Computed values

According to DFT (r2SCAN), monoclinic NiRu2Ir2 (C2/c) has a total magnetic moment per formula unit of 0.79 μB.
According to DFT-PBE, tetragonal vanadium(IV) oxide (I41/amd) (remark: another spin order may be lower) has a total magnetic moment per formula unit of 1.00 μB.
According to revPBE, orthorhombic MnFeNi6 (Pmm2) (remark: another spin order may be lower) has a total magnetic moment per formula unit of 9.36 μB.
At the DFT (r2SCAN) level, Ru5Ni6Co (Immm) (remark: another spin order may be lower) shows a total magnetic moment per formula unit of 9.34 μB.
According to DFT (r2SCAN), ZrMnIr2 (Fm-3m) has a total magnetic moment per formula unit of 5.01 μB.
According to WC, monoclinic Pt3Fe (C2/m) (remark: other calculations of this phase find no net moment) has a total magnetic moment per formula unit of 3.75 μB.
According to r2SCAN+rVV10, CuAlGeS4 (I-4) has a total magnetic moment per formula unit of 0.00 μB.
According to r2SCAN0, hexagonal Th7Rh3 (P63mc) has a total magnetic moment per formula unit of 0.00 μB.
According to hybrid DFT (HSE06), cubic HfNb3Co8Al4 (Pm-3m) (remark: another spin order may be lower) has a total magnetic moment per formula unit of 7.03 μB.
At the DFT (r2SCAN) level, triclinic Li2Be2SiTe5 (P1) shows a total magnetic moment per formula unit of 0.00 μB.
At the hybrid DFT (HSE06) level, cubic MnRu2Sn (Fm-3m) (remark: not the ground state) shows a total magnetic moment per formula unit of 3.39 μB.
At the DFT-PBEsol level, tetragonal Hf2PdZn2 (I4/mmm) shows a total magnetic moment per formula unit of 0.00 μB.